r2SCAN with spin–orbit coupling run on terbium orthovanadate (TbVO4) in I4_1/amd, no. 141, electrons as charge carriers finished: Seebeck coefficient at 900 K (doping 1e+18 per cm³) = -660 μV/K, Seebeck coefficient at 900 K (doping 1e+19 per cm³) = -462 μV/K, Seebeck coefficient at 900 K (doping 1e+20 per cm³) = -268 μV/K, Seebeck coefficient at 900 K (doping 1e+21 per cm³) = -103 μV/K